First-principles data

crystal & space group & experiment & theory & result \\
\hline
ZnZrN$_2$ & P6$_3$/mmc, no. 194 & - & PBEsol, fully quasi-harmonic & average linear CTE at 300 K from full quasi-harmonic PBEsol calculations 4.1 ppm/°C \\
NaPdSn & Pnma & - & PBEsol & average linear CTE at 300 K from full quasi-harmonic PBEsol calculations 16.4 ppm/°C; PBEsol percentage of the other modes' thermal expansion cancelled at 300 K by phonons that stiffen on expansion 1 %; mean linear CTE mismatch vs 21 × 10⁻⁶/K at 300 K (PBEsol) 5.9 ppm/°C \\
BeO & F-43m, no. 216 & BeO (P63mc): linear thermal expansion coefficient = 6.8 10⁻⁶/K (298 to 573 K, 99% BeO ceramic) & PBEsol, fully quasi-harmonic & average linear CTE at 300 K from full quasi-harmonic PBEsol calculations 4.9 ppm/°C \\
PrOsC$_2$ & Amm2, no. 38 & - & PBEsol, fully quasi-harmonic & average linear CTE at 300 K from full quasi-harmonic PBEsol calculations 6.4 ppm/°C \\
K4P3 & Cmcm & - & PBEsol & average linear CTE at 300 K from full quasi-harmonic PBEsol calculations 31.0 ppm/°C; PBEsol percentage of the other modes' thermal expansion cancelled at 300 K by phonons that stiffen on expansion 14 %; isentropic temperature-pressure coefficient (PBEsol, 300 K) 16.5 K/GPa \\
LuGaTe$_2$ & Fd-3m, no. 227 & - & PBEsol & average linear CTE at 300 K from full quasi-harmonic PBEsol calculations 19.2 ppm/°C; PBEsol percentage of the other modes' thermal expansion cancelled at 300 K by phonons that stiffen on expansion 1 % \\
ScRu2Al & Fm-3m & - & PBEsol, fully quasi-harmonic & average linear CTE at 300 K from full quasi-harmonic PBEsol calculations 9.7 ppm/°C \\
Sm$_2$CdGe$_2$ & P4/mbm, no. 127 & - & PBEsol & average linear CTE at 300 K from full quasi-harmonic PBEsol calculations 14.3 ppm/°C; PBEsol percentage of the other modes' thermal expansion cancelled at 300 K by phonons that stiffen on expansion 0.0 % \\
LuB$_2$C$_2$ & P4/mbm, no. 127 & - & PBEsol & average linear CTE at 300 K from full quasi-harmonic PBEsol calculations 6.9 ppm/°C; PBEsol percentage of the other modes' thermal expansion cancelled at 300 K by phonons that stiffen on expansion 0.0 % \\
CaOsSi3 & I4mm & - & PBEsol & average linear CTE at 300 K from full quasi-harmonic PBEsol calculations 10.5 ppm/°C; PBEsol percentage of the other modes' thermal expansion cancelled at 300 K by phonons that stiffen on expansion 4 % \\
L12 TiAl$_3$ & - & TiAl3 (I4/mmm): linear thermal expansion coefficient = 10.65 10⁻⁶/K (293 to 1143 K) & PBEsol, fully quasi-harmonic & average linear CTE at 300 K from full quasi-harmonic PBEsol calculations 12.7 ppm/°C \\